Task: estimate the GGA-PBE result for Hg4 Se1 Te3 (P3m1, no. 156) (remark: doubtful).
Answer: unit cell volume 283.1 Å³ and number of formula units Z 1

Task: estimate the HSE result for Mg1 O2 Zn1 (I4̄2d, no. 122).
Answer: volume of the conventional unit cell 190.0 Å³, number of formula units Z 4 and volume per atom 11.88 Å³

Task: estimate the r²SCAN+rVV10 result for K2 Si1 (R3̄m, no. 166).
Answer: volume of the unit cell (hexagonal axes, 18 atoms) 671.4 Å³

Q: What does MACE-MPA-0 (machine-learned potential) give for Hf1 Mg4 O8 Ti1 (C2/m, no. 12)?
A: The unit cell volume is 322.3 Å³ and the number of formula units Z is 2.

Q: What does MACE-MPA-0 (machine-learned potential) give for Ge5Si3 (P3m1)?
A: The cell volume V (8 atoms) is 177.6 Å³.

Task: estimate the PET-OMat-S (machine-learned potential) result for Ba1 Co1 Fe1 P2 (I4̄m2, no. 119).
Answer: unit cell volume 180.1 Å³ and number of formula units Z 2

Task: estimate the r²SCAN result for La2MgCu4Ga3 (P-4m2).
Answer: conventional cell volume 188.8 Å³ and number of atoms in the cell 10

Q: What does HSEsol give for Ge3 O12 Sb4 (I4̄3d, no. 220)?
A: The unit-cell volume (76 atoms) is 1142 Å³ and the volume per atom is 15.03 Å³.

Q: What does r²SCAN give for As7 Ni12 Y2 (P6̄, no. 174)?
A: The unit cell volume is 284.8 Å³ and the number of atoms in the cell is 21.

Q: What does r²SCAN give for Hf1 O1 Se1 (P2₁3, no. 198)?
A: The unit cell volume (Z = 4) is 195.7 Å³.

Task: estimate the r²SCAN result for Ag1 Ni5 (P4/mmm, no. 123).
Answer: unit cell volume 69.99 Å³ and number of formula units Z 1

Task: estimate the r²SCAN result for Hg1 Se1 Te1 Zn1 (R3m, no. 160).
Answer: cell volume V (hexagonal axes) 347.0 Å³ and number of formula units Z 3

Task: estimate the r²SCAN result for Mg2Nb5O9 (P4/mmm).
Answer: cell volume V (16 atoms) 200.3 Å³

Q: What does r²SCAN give for Be1 P4 Zn1 (P2₁/c, no. 14)?
A: The unit cell volume (Z = 4) is 428.2 Å³.

Q: What does r²SCAN+SOC give for Al4 As1 In2 Sb5 (P3m1, no. 156)?
A: The cell volume is 361.5 Å³ and the number of formula units Z is 1.

Q: What does HSE give for Cu3 Zn4 (I4/mmm, no. 139) (remark: doubtful: it relaxed to a cell whose proportions differ from the given one's by over 8%)?
A: The unit cell volume is 187.0 Å³ and the number of atoms in the cell is 14.

Q: What does HSE give for Au2 Ni2 Sn3 (Amm2, no. 38)?
A: The cell volume V is 265.1 Å³ and the number of formula units Z is 2.

Q: What does r²SCAN give for Al2 Cu3 Zn2 (R3̄m, no. 166)?
A: The unit cell volume (hexagonal axes) is 290.2 Å³ and the number of formula units Z is 3.

Task: estimate the LAK result for Ca1 O6 Pb1 Ti2 (Cmcm, no. 63).
Answer: unit cell volume (Z = 4) 480.7 Å³

Q: What does HSE give for Cs3 Na1 Te4 (Immm, no. 71)?
A: The cell volume is 797.3 Å³ and the number of formula units Z is 2.

Task: estimate the r²SCAN+rVV10 result for Cs2 Ge1 Te3 (C2/m, no. 12).
Answer: conventional cell volume (24 atoms) 1056 Å³

Q: What does r²SCAN+U give for KAgV2O6 (C2)?
A: The unit cell volume (Z = 4) is 630.4 Å³ and the volume per atom is 15.76 Å³.

Task: estimate the r²SCAN result for Al3 C6 Ga5 (Pm, no. 6) (remark: doubtful: two programs disagree under PBEsol).
Answer: conventional cell volume 167.6 Å³ and number of formula units Z 1

Q: What does r²SCAN+rVV10 give for Al1 Rb1 S3 (Cc, no. 9)?
A: The unit cell volume (20 atoms) is 535.6 Å³.